First-principles data

crystal & space group & system & theory & remark & result & measured \\
\hline
O$_{8}$SnSr$_{6}$ & Fm-3m & - & MACE-MPA-0 (machine-learned potential) & - & minimum optical phonon frequency ω$_{min}$ at the Γ point (imaginary modes negative) 69.40 1/cm & - \\
Ag$_{6}$F$_{12}$Os & R-3 & - & r2SCAN & - & avg. Bader vol. (Ag) 19.5 Å³; avg. Bader vol. (Os) 10.8 Å³; avg. Bader vol. (F) 14.0 Å³ & - \\
AsHgIZn & Pmma & - & HSE06+D3 & - & computed E$_{g}$ 2.29 eV & - \\
KNaTe & Pnma & V$_{Te}$, in the growth that favours it most & r²SCAN+rVV10 with HSE06 band edges & further charges may be stable & energy of formation for net charge +2 with the electron chemical potential at the VBM -2.40 eV; energy of formation for net charge +1 with the electron chemical potential at the VBM -1.34 eV; energy of formation for net charge 0 with the electron chemical potential at the VBM 0.76 eV & - \\
AlN & - & Hf$_{Al}$–Y$_{Al}$ & r2SCAN & - & binding energy for (Hf$_{Al}$–Y$_{Al}$)$^{•}$ from Hf$_{Al}^{•}$ + Y$_{Al}^{×}$ (positive means attraction) 0.01 eV; binding energy for (Hf$_{Al}$–Y$_{Al}$)$^{×}$ from Hf$_{Al}^{×}$ + Y$_{Al}^{×}$ (positive means attraction) 0.39 eV; binding energy for (Hf$_{Al}$–Y$_{Al}$)′ from Hf$_{Al}$′ + Y$_{Al}^{×}$ (positive means attraction) 0.68 eV & - \\
AsBa$_{2}$Cs$_{2}$P & P4mm & - & PBEsol & - & effective mass of electrons 0.29 m₀ & - \\
AlIr$_{2}$Mg & P4/mmm & - & r2SCAN & - & magnitude of e²qQ/h at the Al site 1.60 MHz; highest pure quadrupole resonance frequency of aluminum 0.481 MHz & - \\
Ba$_{2}$O$_{9}$SrV$_{3}$ & P-3m1 & - & r2SCAN & - & formation enthalpy -2.98 eV atom⁻¹ & - \\
BaF$_{7}$Sb & P2$_{1}$/c & - & r2SCAN & - & computed E$_{g}$ 3.82 eV & - \\
Sr2Sc2O5 & C2/m & Sn on Sc's site & the study of a defect (r²SCAN, along one configuration coordinate) & - & full width at half-maximum (FWHM) of the defect-related PL band at 300 K 0.69 eV; defect Huang-Rhys factor S 22.9 & - \\
HfO2 & Pca21 & +2% biaxial strain in the (100) plane & SCAN+rVV10 & - & computed minimum vertical band gap 4.990 eV & unstrained HfO2 (phase not stated): smallest direct gap = 5.9 eV \\
Cu2MoCl6 & R-3 & +1.5% biaxial strain in the (0001) plane & r²SCAN+D3(BJ) & - & atomic volume 22.0 A^3/atom & - \\